Simulation summary

1. IrRh3Al12 (Imm2, No. 44), +1.8% shear strain between [100] and [001]: SCAN computed bandgap 0.0 eV
2. antiperovskite Ca3NBi (Pm-3m), at 2 GPa: PBEsol lowest ω_opt(Γ) (< 0 if imaginary) 102.2 cm^-1, κl,avg (300 K) 5.687 W/(m K), mean phonon thermal conductivity κph at room temperature, excluding phonon-isotope scattering 5.776 W/(m K)
3. BaLaON (Pca21, No. 29): r2SCAN shear modulus μ 14.8 GPa, Young's modulus E 41.3 GPa, Poisson's ratio 0.39, mass density 5.43 g/cm3, inverse volume compressibility 57.7 GPa, elastic anisotropy (universal index) 3.4
4. HfZr6In5 (P2/m, No. 10): r2SCAN CIE L* 76, CIELAB a* 1, CIELAB b* 2, CIE 1976 a,b chroma 3
5. CuScSnSe3 (P21/m, No. 11): r2SCAN magnitude of CQ(Sc) 6.05 MHz, highest NQR transition frequency for Sc 1.28 MHz, Vzz(Sn) -3.14 ×10²¹ V/m², EFG asymmetry parameter η at the Sn site 0.88
6. Pt5Ni4 (001) surface (C2/m, No. 12), 15.1 Å film: PBEsol net spin moment 0.4 Bohr magnetons per atom
7. CaPd3Sn2 (Pnma, No. 62): r2SCAN NN Pd–Sn separation 2.65 Å, NN Ca–Pd separation 2.99 Å
8. ScZnGaSi (Pmmm, No. 47): r2SCAN (remark: metallic, and in good metals electrons carry most of the heat) electronic thermal conductivity from the Wiedemann–Franz law at room temperature 50 W/(m K), Pugh's ratio B/G 1.96, vl 5.32 km/s, transverse sound velocity 2.93 km/s, average elastic wave velocity vm 3.27 km/s, Debye temperature TD 386 K, minimum phonon thermal conductivity 0.98 W/(m K)